First-principles data

r2SCAN gives the Mössbauer hyperfine parameters of 119Sn in Ca9Sn3O2 (P-3m1, No. 164) a mean IS (vs. CaSnO3 or SnO2) of 1.68 mm/s. r2SCAN gives the Mössbauer hyperfine parameters of 119Sn in La2AuSn2 (C2/m, No. 12) a mean IS (vs. CaSnO3 or SnO2) of 1.89 mm/s. r2SCAN predicts that the Mössbauer hyperfine parameters of 119Sn in LaRuSn2 (P21/m, No. 11) has a mean IS (vs. CaSnO3 or SnO2) of 1.81 mm/s. r2SCAN gives the Mössbauer hyperfine parameters of 119Sn in LaPtAgSn2 (P4/nmm, No. 129) a mean IS (vs. CaSnO3 or SnO2) of 1.67 mm/s. r2SCAN gives the 119Sn Mössbauer spectrum of Ca4RhSn8 (Pmm2) a mean IS (vs. CaSnO3 or SnO2) of 2.26 mm/s. r2SCAN gives the Mössbauer hyperfine parameters of 119Sn in Zr2NiPdSn2 (Pm, No. 6) a mean IS (vs. CaSnO3 or SnO2) of 1.53 mm/s. r2SCAN predicts that the Mössbauer hyperfine parameters of 119Sn in Eu2Sn3O8 (C2/m, No. 12) has a mean IS (vs. CaSnO3 or SnO2) of 0.44 mm/s. r2SCAN gives the Mössbauer hyperfine parameters of 119Sn in Hf2Ti4Sn3N3 (C2/c, No. 15) a mean IS (vs. CaSnO3 or SnO2) of 1.96 mm/s. r2SCAN predicts that the Mössbauer hyperfine parameters of 119Sn in Ca2Cu4Sn3Ge (P-4m2, No. 115) has a mean IS (vs. CaSnO3 or SnO2) of 1.86 mm/s. r2SCAN predicts that the Mössbauer hyperfine parameters of 119Sn in LaIrAuSn2 (P4/nmm, No. 129) has a mean IS (vs. CaSnO3 or SnO2) of 1.63 mm/s. r2SCAN predicts that the Mössbauer hyperfine parameters of 119Sn in Ho3Cu4Sn4 (C2/m, No. 12) has a mean IS (vs. CaSnO3 or SnO2) of 1.67 mm/s. r2SCAN gives the 119Sn Mössbauer spectrum of CaPd4Sn6 (I-42m) a mean IS (vs. CaSnO3 or SnO2) of 2.14 mm/s.